Simulation summary

With r²SCAN+U+rVV10, we obtain for TlCdVBr$_{6}$ (space group C2) a magnetic moment of 0.00 μB per atom. Calculations on ZnAuF$_{3}$ (space group P31m) with r²SCAN yield a magnetic moment of 0.00 μB per atom. With r²SCAN+U, we obtain for Hg2Ni3WO8 (space group P4332) (remark: the magnetic order is undecided) a magnetic moment of 0.14 μB per atom. With HISS, we obtain for RuNiPt$_{4}$ (space group Amm2) a magnetic moment of 0.91 μB per atom. Calculations on CrAsS$_{4}$ (space group C2/m) (starting from the C2 structure) with CAM-B3LYP yield a magnetic moment of 0.50 μB per atom. With HSE, we obtain for Rb$_{2}$CoF$_{6}$ (space group Fm$\bar{3}$m) (lattice parameters set to Cs$_{2}$CoF$_{6}$ values) a magnetic moment of 0.11 μB per atom. Calculations on wurtzite-stannite Cu$_{2}$MgSiS$_{4}$ with r²SCAN+rVV10 yield a magnetic moment of 0.00 μB per atom. Calculations on NaAg$_{2}$TcBr$_{8}$ (space group P2/m) with r²SCAN+rVV10 yield a magnetic moment of 0.00 μB per atom. Calculations on Ag$_{2}$Cu$_{2}$Cl$_{7}$ (space group C2/m) with r²SCAN+rVV10 yield a magnetic moment of 0.00 μB per atom. Calculations on Cr$_{2}$VTe$_{4}$ (space group C2/m) with r²SCAN yield a magnetic moment of 1.29 μB per atom. With r²SCAN+rVV10, we obtain for Ir$_{2}$Te$_{5}$ (space group Pnnm) a magnetic moment of 0.00 μB per atom. With GGA-PBEsol, we obtain for KUF$_{6}$ (space group R$\bar{3}$) a magnetic moment of 0.12 μB per atom.